DFT results

Crystal, Symmetry, Functional, Result
PbMg₂P₂, "P-3m1, trigonal", r2SCAN+rVV10, ρ 4.69 g/cm³; formation energy with respect to competing phases 41 meV per atom; atomisation energy per atom 3.29 eV per atom
PbCsSb, "Imm2, orthorhombic", DFT (PBEsol), ρ 6.55 g/cm³